Simulation summary

According to PET-OMAD-S (machine-learned potential), Mg$_2$AuAg in P4/mmm, no. 123 has a lowest optical phonon frequency at Γ (imaginary shown as negative) of 50.51 cm⁻¹.

According to DFT (PBEsol), CdHg$_5$Te$_6$ in P3m1, no. 156 (+1.6% uniaxial strain along [0001], other dimensions held) has a lowest optical phonon frequency at Γ (imaginary shown as negative) of 15.33 cm⁻¹.

According to PET-OMAD-S (machine-learned potential), SrCa3Rh in Pm-3m has a lowest optical phonon frequency at Γ (imaginary shown as negative) of 48.33 cm⁻¹.

According to SevenNet-l3i5+D3(BJ) (machine-learned potential), BaSrLa$_4$Ca$_2$O$_{10}$ in I422, no. 97 has a lowest optical phonon frequency at Γ (imaginary shown as negative) of -47.99 cm⁻¹.

At the PET-OMat-S (machine-learned potential) level, MnCo$_2$Al$_3$ in P4/mmm, no. 123 shows a lowest optical phonon frequency at Γ (imaginary shown as negative) of 158.6 cm⁻¹.

According to PBEsol+D3, AgCuS (silver copper sulfide) in Cmcm, no. 63 (remark: doubtful: it relaxed to a cell whose proportions differ from the given one's by over 8%) has a lowest optical phonon frequency at Γ (imaginary shown as negative) of 46.77 cm⁻¹.

At the PBEsol+D3(BJ) level, F (fluorine) in I4/m, no. 87 (at 2 GPa) shows a lowest optical phonon frequency at Γ (imaginary shown as negative) of -100.4 cm⁻¹.

At the EAM (force field) level, Zr$_2$CoNi in P2$_1$/m, no. 11 (at 4 GPa) (remark: doubtful: it relaxed to a cell whose proportions differ from the given one's by over 8%) shows a lowest optical phonon frequency at Γ (imaginary shown as negative) of 47.08 cm⁻¹.